FeOCl-type ZrNI (temperature: 300, bands: hse06, carriers: electrons, doping: 18) was studied in r2SCAN's bands fitted to HSE06's (without spin-orbit coupling), where its HSE06 band gap of the band structure used equals 2.16 eV.